First-principles data

When cubic LaPd3(110) on top of monoclinic TiS3(001) is calculated with r²SCAN+rVV10 (remark: this method failed a lab check: work of separation), the ideal work of separation (W_sep) is 1.75 J m⁻².
When cubic strontium sulphoaluminate (Sr4Al6O12(SO4)) in I-43m is calculated with r²SCAN shifted to the HSE06 gap, the refractive index n (λ → ∞) is 1.55, the optical dielectric constant is 2.41, the index of refraction at 589 nm is 1.56, the Abbe no. is 65, the direct absorption onset at α = 1 μm⁻¹ is 6.63 eV and the theoretical absorption edge offset above Eg is 0.92 eV.
We ran r²SCAN+rVV10 on amorphous Zr62Nb24Hf14 oxide (remark: a learned potential made the glass) and found that its harmonic lattice specific heat CV at 100 K is 0.164 J g⁻¹ K⁻¹, its harmonic lattice specific heat CV at 150 K is 0.258 J g⁻¹ K⁻¹, its harmonic lattice specific heat CV at 200 K is 0.331 J g⁻¹ K⁻¹, its harmonic lattice specific heat CV at 250 K is 0.385 J g⁻¹ K⁻¹, its harmonic lattice specific heat CV at room temperature is 0.425 J g⁻¹ K⁻¹ and its harmonic lattice specific heat CV at 400 K is 0.475 J g⁻¹ K⁻¹.
We ran r2SCAN on orthorhombic Rh2SnSb in Pmc2_1 and found that its shortest Rh–Sb bond length is 2.61 Å and its shortest Rh–Sn bond length is 2.62 Å.
When CoNi3Ge8 in Pm-3m is calculated with r2SCAN, the volume is 15 A^3/atom.
When NaCdI3 in C2/m is calculated with r²SCAN+D3(BJ), the enthalpy of formation is -1.2 eV atom⁻¹.
When the (110) surface plane of orthorhombic monocalcium gallate (CaGa2O4) in Pna2_1 (terminated by a half-occupied layer of O over 2 O and Ga, from the bulk band edges) is calculated with r2SCAN, the surface IP is 7.0 eV.
When the (110) surface of TaWB in Cmcm (ending in W over B and, on the other side, ending in Ta over Ta) is calculated with r2SCAN, the surface energy γ̄ (mean of top and bottom surfaces) is 4.33 J m⁻² and the average tensile surface stress (τ11 + τ22)/2 is 3.4 N/m.
We ran r2SCAN on V3Au in Cmmm and found that its maximum sphere-projected spin moment is 1.12 μB.
When PtCu4Zn3 in Pmma is calculated with r2SCAN, the Fermi-level density of states is 0.28 per eV per atom.
When cubic ScHfIrZn in F-43m is calculated with r2SCAN, the enthalpy of formation is -0.7 eV atom⁻¹.
We ran r²SCAN+rVV10 with HSE06 band edges on lithium at the magnesium position in monoclinic ordered MgSnAs1.5P0.5 in C2 (in the growth that favours it most) and found that its ΔHf (EF = E_VBM + Eg/2) is 0.79 eV.
When monoclinic Fe3Cr2Si3O12 in Cc is calculated with r²SCAN+U, the convex hull distance ΔE_hull is 34 meV atom⁻¹ and the density ρ is 4.55 g cm⁻³.
We ran HSE06 on Ga3SiCN3 in Pm and found that its theoretical direct band gap is 3.85 eV.
When hexagonal ordered Ta0.4Nb0.6N in P-6m2 is calculated with mBEEF, the volume is 11 A^3/atom.
When CsGaTiO4 in Cm is calculated with HSE06, the theoretical direct band gap is 5.76 eV and the theoretical SOC-corrected band gap is 5.64 eV.
We ran r2SCAN on orthorhombic FeAs4 in C222_1 and found that its occupation n_3d per Fe atom is 7.1, its mean energy of the filled iron 3d states measured from the valence band edge is -1.37 eV, its occupation n_4s per As atom is 1.7, its mean energy of the filled arsenic 4s states measured from the valence band edge is -11.17 eV, its occupation n_4p per As atom is 3.3 and its mean energy of the filled arsenic 4p states measured from the valence band edge is -3.87 eV.
When Co2Te3 in R-3c is calculated with r2SCAN, the Fermi-level density of states is 0.29 per eV per atom.
We ran r2SCAN on Ni6Cu2Al in P42/mnm and found that its ρλ product along the least favorable axis is 10.1 ×10⁻¹⁶ Ω m² and its spin polarization of the current is 59 %.
When orthorhombic Sn3ZnSeTe3 in Amm2 is calculated with HSE06, the enthalpy of formation is -0.3 eV atom⁻¹.
We ran r2SCAN on hexagonal tungsten(IV) selenide (WSe2) in P6_3mc (remark: signs depend on the cell's orientation) and found that its second-order nonlinear coefficient d33 is 5.69 pm/V and its second-order nonlinear coefficient d31 is 1.48 pm/V.
When an interstitial hydrogen atom in scheelite-type potassium tetraoxotechnetate(VII) is calculated with r²SCAN with HSE06 band edges, the E_ZPL (hole capture, initial charge 0) is 3.25 eV, the Franck–Condon shift for hole capture at charge 0 is 0.92 eV, the average vibrational quantum for hole capture by a center of charge 0 is 70 meV, the Huang–Rhys factor S (lower bound, hole capture, q = 0) is 13.1 and the PL peak position for radiative hole capture by the 0 charge state is 2.33 eV.
When tetragonal Ca2RuAgN in P4/mmm is calculated with r2SCAN, the plasma energy ħω_p is 4.81 eV, the root-mean-square Fermi velocity is 6.62 ×10⁵ m/s, the ρλ is 14.6 ×10⁻¹⁶ Ω m², the min. plasma freq. is 2.84 eV, the ωp,max is 7.29 eV and the ρλ product along the best axis is 6.52 ×10⁻¹⁶ Ω m².
When VOBr in Pmmn is calculated with r²SCAN+rVV10, the theoretical energy gap is 0.8 eV.
When cubic MgNi4Rh in F-43m is calculated with r2SCAN, the 400–700 nm absorption cross section per volume of a sphere in water in the small-particle limit is 13 μm²/μm³ and the 700–1350 nm absorption cross section per volume of a sphere in water in the small-particle limit is 4.8 μm²/μm³.
When orthorhombic MnScAlS4 in Imma (at 300 K) is calculated with r2SCAN, the phonon frequency below which 50% of the heat is carried is 49 cm⁻¹ and the phonon frequency below which 90% of the heat is carried is 152 cm⁻¹.
When alpha-trisilicon tetranitride is calculated with r2SCAN, the Frohlich constant for electrons is 1.15, the electron-polaron binding energy Eb is 140 meV, the electron polaron effective mass is 1.0 m_e and the effective LO phonon energy ħω_LO is 120 meV.
We ran r2SCAN on monoclinic La2RuCu in P2_1/m and found that its unscreened Drude ħω_p is 3.57 eV, its minimum principal-axis bare plasma energy ħω_p,min is 2.89 eV, its lowest bulk plasmon energy is 11.43 eV, its solar absorptance at zero transmittance is 40 %, its daylight transmission at 10 nm thickness is 16 % and its width of the hyperbolic frequency range is 0.00 eV.
When Sc4Ir5In in P4/mmm is calculated with r2SCAN, the real part ε1 of the complex permittivity for 633 nm light is -5.5 and the imaginary dielectric function ε2(633 nm) is 16.
We ran r2SCAN on monoclinic Ti2Se in C2/m and found that its closest atom–atom distance is 2.565 Å.
When magnesium scandium sulfide thiospinel is calculated with G0W0@r²SCAN, the electron complexity factor (G0W0) is 0.9, the G₀W₀ conduction-band effective mass in the light-mass direction is 0.57 m_e, the largest principal electron effective mass (G₀W₀) is 0.57 m_e, the assured electron complexity factor (G0W0) is 0.9 and the assured DOS mass md* for electrons from G₀W₀ is 0.54 m_e.
When SrWON2 in P1 is calculated with r2SCAN, the band center of the strongest IR absorption is 743 cm⁻¹, the infrared intensity IIR of the strongest IR-active phonon is 1868 km/mol, the sum of IR intensities is 12018 km/mol and the maximum polar-mode LO frequency ωLO is 1054 cm⁻¹.